Task: estimate the r²SCAN result for a (001) slab of potassium yttrium copper sulfide (KY2CuS4) (No. 63) (terminated by a half layer of KCuS over S).
Answer: Cu surface-atom displacement along the outward normal, referenced to the slab center -0.24 angstrom, S surface-atom displacement along the outward normal, referenced to the slab center 0.06 angstrom and K surface-atom displacement along the outward normal, referenced to the slab center -0.32 angstrom

Q: What does r²SCAN give for the Th-Co-Sn compound ThCoSn (No. 189)?
A: The worst-axis resistivity scaling figure of merit ρ_0 × λ is 79.6 ×10⁻¹⁶ Ω m².

Q: What does SCAN give for the Ba-Sr compound BaSr (No. 221)?
A: The volume is 59.9 A^3/atom.

Q: What does MGGAC give for C10H12As2O4 (No. 2)?
A: The electron band mass is 1.65 m0.

Q: What does HSE give for thallium vanadium oxide (Tl3VO4) (No. 173)?
A: The computed band gap is 3.28 eV.

Q: What does r2SCAN + spin-orbit coupling give for the V-Fe-Ni compound V2FeNi6 (No. 12)?
A: The μ_orb of V (spins ∥ b) is -0.005 μ_B.

Q: What does r²SCAN give for the Mn-Pd compound Mn3Pd5 (No. 65) (remark: metallic, and in good metals electrons carry most of the heat)?
A: The Wiedemann–Franz estimate of the electron thermal conductivity in PBEsol at 300 K is 81 W m⁻¹ K⁻¹, the Pugh's ductility index (B/G) is 2.37, the longitudinal speed of sound is 4.90 km s⁻¹, the shear sound velocity is 2.55 km s⁻¹, the Debye sound velocity v_D is 2.85 km s⁻¹, the characteristic Debye temperature Θ is 345 K and the κ_min is 0.92 W m⁻¹ K⁻¹.

Task: estimate the PET-OMat-S (machine-learned potential) result for Cd3Hg2Se3TeS (No. 8).
Answer: lowest optical phonon frequency at Γ (imaginary shown as negative) 21.07 1/cm

Q: What does BEEF-vdW give for MgCd4S5 (I-4m2)?
A: The incompressibility is 51 GPa.

Q: What does r2SCAN+rVV10 and r2SCAN give for 3R-Lu2CCl2?
A: The frequency of the most intense IR-active phonon is 357 1/cm, the intensity of the strongest IR band is 4401 km/mol, the total infrared absorption intensity is 5741 km/mol and the maximum polar-mode LO frequency ω_LO is 590 1/cm.

Q: What does Boltzmann equation in r2SCAN+rVV10 give for cadmium gallium tin arsenide (CdGa2SnAs4) (No. 121)?
A: The wave-like tunneling fraction of the lattice thermal conductivity at 300 K from the Boltzmann transport equation with r2SCAN is 1.17 %, the r2SCAN Boltzmann-transport lattice thermal conductivity anisotropy (highest/lowest direction) at 300 K is 1.14, the minimum over directions of the lattice thermal conductivity κ_l at 300 K from r2SCAN Boltzmann transport is 10.79 W m⁻¹ K⁻¹, the mean fractional phonon linewidth at T = 300 K from r²SCAN Boltzmann transport calculations is 0.96 % and the direction-averaged lattice thermal conductivity κ_L at 300 K from dispersion-corrected r2SCAN is 11.8 W m⁻¹ K⁻¹.

Task: estimate the HSE result for RbBi3S5 (Pnma).
Answer: computed smallest direct gap 2.04 eV, computed band gap with SOC 1.59 eV and computed direct band gap with SOC 1.67 eV

Q: What does r²SCAN give for lithium calcium fluoride (Li2Ca5F12) (No. 12)?
A: The number of 2p electrons per fluorine atom in filled states is 5.8 and the centroid of the occupied F 2p PDOS (E_VBM = 0) is -1.64 eV.

Q: What does r²SCAN give for ZrCoZn11 (C2/m)?
A: The Fermi-level density of states is 0.32 per eV per atom.

Q: What does r²SCAN give for a (11-20) slab of scandium vanadium oxide (Sc4V2O9) (No. 165)?
A: The surface energy σ is 1.47 J/m2.

Task: estimate the HSE result for Mg on Sm's site in SmOF (R-3m) (remark: further charges may be stable; 4f levels left out).
Answer: trap level E_t − E_v (-1/0) 0.91 eV and trap depth E_c − E_t (-1/0) 5.32 eV

Q: What does r²SCAN give for Cd2SSe (I-42d)?
A: The length of lattice vector a is 6.006 angstrom, the lattice constant c is 12.00 angstrom, the volumetric mass density is 5.154 g/cc and the mean nearest-neighbour (NN) spacing is 2.575 angstrom.

Q: What does r2SCAN+D3(BJ) give for C4H5BrN2O (No. 2) (external pressure of 2 GPa)?
A: The lowest optical phonon frequency at Γ (imaginary shown as negative) is 43.91 1/cm.

Task: estimate the r²SCAN result for CsGaGeO4 (No. 173).
Answer: ΔE(VB1–VB2) 0.00 eV

Q: What does r²SCAN give for the Sc-Fe-In compound Sc11Fe4In9 (No. 65)?
A: The number of 5p electrons per indium atom in filled states is 2.5 and the band center ε_5p − E_F of occupied In states is -2.46 eV.

Q: What does MACE-MPA-0 (machine-learned potential) give for the La-Ag-Ga compound La2AgGa3 (No. 156) (external pressure of 1.5 GPa)?
A: The lowest optical phonon frequency at Γ (imaginary shown as negative) is 75.86 1/cm.

Task: estimate the r2SCAN + spin-orbit coupling result for strontium actinium uranium nitride (Sr3Ac2UN6) (No. 12).
Answer: valence-band spin splitting 0.00 meV, linear-in-k valence-band spin-splitting parameter 0.00 eV Å, energy separation of the spin-split conduction bands 0.00 meV and conduction-band spin-splitting coefficient α 0.00 eV Å

Task: estimate the r²SCAN result for Y2ZnSe (R-3m).
Answer: average Bader charge of Y 1.64 e, average Bader charge of Zn -1.73 e and average Bader charge of Se -1.55 e

Task: estimate the r2SCAN+rVV10 result for cesium dysprosium sulfide (CsDyS2) (No. 166) (T/K = 600).
Answer: frequency at 50% cumulative lattice thermal conductivity 48 1/cm and frequency at 90% cumulative lattice thermal conductivity 109 1/cm

Q: What does PET-OMAD-S (machine-learned potential) give for lithium antimonide (Li3Sb) (No. 225)?
A: The E_f is -0.66 eV atom⁻¹.

Q: What does HSE give for the W-Ti-Rh compound WTiRh6 (No. 187) (remark: doubtful: it includes the strain energy of another functional's geometry)?
A: The E_f is -0.58 eV atom⁻¹.

Q: What does r²SCAN give for ZnFeP2O7 (No. 1)?
A: The E_f is -2.12 eV atom⁻¹.

Task: estimate the r²SCAN result for the Pd-Pt-Sn compound Pd4Pt5Sn4 (No. 87).
Answer: volume 16.8 A^3/atom

Task: estimate the r²SCAN result for the V-Co-Ga compound VCoGa5 (No. 123).
Answer: magnetization M 0.00 Bohr magnetons per atom

Q: What does HSE give for lanthanum yttrium arsenide (LaYAs2) (No. 123)?
A: The computed band gap is 0.00 eV.

Q: What does strained cells' levels (r2SCAN, without spin-orbit coupling) give for beryllium arsenide (Be3As2) (No. 137) (temperature: 900, bands: hse06, carriers: holes, doping: 19)?
A: The DP constant for holes is 2.8 eV.

Q: What does PET-OMat-S (machine-learned potential) give for tin telluride (SnTe) (No. 62)?
A: The lowest optical phonon frequency at Γ (imaginary shown as negative) is 21.17 1/cm.